DFT results

PBEsol+DMFT gives Ni2AgIn2 (#156) an electronic heat capacity coefficient of 8.440 mJ/(mol K²).
PBEsol+DMFT predicts that V2CAs2 (#166) has an electronic heat capacity coefficient of 9.650 mJ/(mol K²).
PBEsol+DMFT predicts that RuPb2 (#140) (external pressure of 4.5 GPa) has an electronic heat capacity coefficient of 6.597 mJ/(mol K²).
PBEsol+DMFT predicts that CrCo2 (#12) (fixed CrRh2 cell) has an electronic heat capacity coefficient of 50.61 mJ/(mol K²).
PBEsol+DMFT gives rhombohedral Ni3Se2 (#155) an electronic heat capacity coefficient of 8.510 mJ/(mol K²).
PBEsol+DMFT gives Ba2RuRhGe2 (#115) (uniaxial strain ε = +1% along [100]) an electronic heat capacity coefficient of 8.400 mJ/(mol K²).
PBEsol+DMFT predicts that TiHfSSe3 (#156) (external pressure of 1.5 GPa) has an electronic heat capacity coefficient of 1.206 mJ/(mol K²).
PBEsol+DMFT gives TaVSi4 (#123) (superlattice with a 1 + 1 repeat) an electronic heat capacity coefficient of 5.142 mJ/(mol K²).